Simulation summary

[r²SCAN with HSE06's shift] amorphous 97.4HfO2·2.6Ta2O5 (remark: a learned potential made the glass): computed Tauc optical gap = 5.357 eV, refractive index at a wavelength of 633 nm = 2.096
[r2SCAN] BaCu2Sb2 in P4/nmm: absorption cross section per particle volume (C_abs/V) for a small sphere immersed in water, 400 to 700 nm = 13 μm²/μm³, absorption cross section per particle volume (C_abs/V) for a small sphere immersed in water, 700 to 1350 nm = 11 μm²/μm³